{"formula": "ordered Cr2Se1.5S1.5", "sg": "No. 146", "xc": "r2SCAN meta-GGA", "maximum phonon frequency [cm^-1]": 369, "zone-center wavenumber νLO of the highest longitudinal mode [cm^-1]": 354, "mean vibrational frequency [cm^-1]": 217, "Debye characteristic temperature from the first moment of the phonon spectrum [K]": 416, "largest gap in the phonon spectrum [cm^-1]": 20, "vibrational energy at 0 K [meV per atom]": 40.4}
{"formula": "nickel metasilicate", "sg": "No. 15", "xc": "r2SCAN+U", "maximum phonon frequency [cm^-1]": 1127, "zone-center wavenumber νLO of the highest longitudinal mode [cm^-1]": 1127, "mean vibrational frequency [cm^-1]": 473, "Debye characteristic temperature from the first moment of the phonon spectrum [K]": 907, "largest gap in the phonon spectrum [cm^-1]": 101, "vibrational energy at 0 K [meV per atom]": 88.0}
{"formula": "CaMn2F6", "sg": "No. 136", "xc": "r2SCAN+U", "maximum phonon frequency [cm^-1]": 493, "zone-center wavenumber νLO of the highest longitudinal mode [cm^-1]": 493, "mean vibrational frequency [cm^-1]": 240, "Debye characteristic temperature from the first moment of the phonon spectrum [K]": 461, "largest gap in the phonon spectrum [cm^-1]": 0, "vibrational energy at 0 K [meV per atom]": 44.7}
{"formula": "B20 cobalt monosilicide", "xc": "r2SCAN meta-GGA", "remark": "may be too low, without LO-TO splitting", "maximum phonon frequency [cm^-1]": 460}
{"formula": "CsRb2Bi", "sg": "Fm-3m", "xc": "r2SCAN+rVV10", "maximum phonon frequency [cm^-1]": 86, "zone-center wavenumber νLO of the highest longitudinal mode [cm^-1]": 83, "mean vibrational frequency [cm^-1]": 55, "Debye characteristic temperature from the first moment of the phonon spectrum [K]": 105, "largest gap in the phonon spectrum [cm^-1]": 0, "vibrational energy at 0 K [meV per atom]": 10.1}
{"formula": "ordered In0.75Al0.25N", "sg": "No. 8", "xc": "r2SCAN meta-GGA", "maximum phonon frequency [cm^-1]": 701, "zone-center wavenumber νLO of the highest longitudinal mode [cm^-1]": 699, "mean vibrational frequency [cm^-1]": 375, "Debye characteristic temperature from the first moment of the phonon spectrum [K]": 719, "largest gap in the phonon spectrum [cm^-1]": 74, "vibrational energy at 0 K [meV per atom]": 69.7}
{"formula": "Ag3VSe3S", "sg": "No. 160", "xc": "r2SCAN+rVV10", "maximum phonon frequency [cm^-1]": 409, "zone-center wavenumber νLO of the highest longitudinal mode [cm^-1]": 405, "mean vibrational frequency [cm^-1]": 159, "Debye characteristic temperature from the first moment of the phonon spectrum [K]": 305, "largest gap in the phonon spectrum [cm^-1]": 74, "vibrational energy at 0 K [meV per atom]": 29.6}
{"formula": "Cd3Zn2TeSe4", "sg": "No. 44", "xc": "r2SCAN+rVV10", "maximum phonon frequency [cm^-1]": 230, "zone-center wavenumber νLO of the highest longitudinal mode [cm^-1]": 230, "mean vibrational frequency [cm^-1]": 130, "Debye characteristic temperature from the first moment of the phonon spectrum [K]": 249, "largest gap in the phonon spectrum [cm^-1]": 0, "vibrational energy at 0 K [meV per atom]": 24.1}